MnGe(P2O7)2 (P1) (temperature: 300) was studied in r²SCAN+U (remark: without scattering by spins), where its orientation-averaged κ_ph at 300 K with all elements monoisotopic (Boltzmann transport, r2SCAN with a Hubbard U correction) equals 6.31 W/m-K.

Within r²SCAN+U, Ba6Y2Fe4O15 (P2/c) (remark: without scattering by spins) is found to have an orientation-averaged κ_ph at 300 K with all elements monoisotopic (Boltzmann transport, r2SCAN with a Hubbard U correction) of 1.43 W/m-K.